Within SevenNet-0 (machine-learned potential), chromium disilicide [I4/mmm] is found to have an enthalpy of formation of -0.4 eV atom⁻¹. Experiment gives CrSi2 (hexagonal, P6222) a formation enthalpy of -100.5 kJ/mol, or -0.3472 eV/atom (298 K).

Within r2SCAN+rVV10, LiCd₂GaTe₄ [I4̄2m] is found to have a mean atomic volume of 32 Å^3/atom.

CaCoN₃ [Pmma] was studied in r2SCAN meta-GGA, where its mean atomic volume equals 14 Å^3/atom.

Within r2SCAN+rVV10, Ba2MgAsP [Cmc21] is found to have a magnetization M of 0.0 μB/atom.

amorphous Al₀.₄₅Si₀.₄₂La₀.₁₃O₀.₉₈N₀.₄₈ was studied in a learned potential, where its mass density equals 3.459 g/cc, its number density of atoms equals 79.686 atoms/nm³ and its ⟨CN_cation⟩ equals 4.535.

The Hᵢ defect in ferroelectric lithium metaniobate [R3c] was studied in DD-RSH-CAM, where its (+1/0) thermodynamic transition level above the valence band edge equals 4.92 eV, its (+1/0) thermodynamic transition level below the conduction band edge equals 1.29 eV, its (0/−1) thermodynamic transition level above the valence band edge equals 5.75 eV and its (0/−1) thermodynamic transition level below the conduction band edge equals 0.45 eV.

Within DFT (PBEsol), Rb6H4ClF [C2/m] is found to have an elastic-constant Debye temperature T_D of 193.7 K.

Within r2SCAN meta-GGA, L21 TbPd₂Sn is found to have an elastic tensor component C11 of 152 GPa, an elastic tensor component C12 of 103 GPa and an elastic tensor component C44 of 17.4 GPa.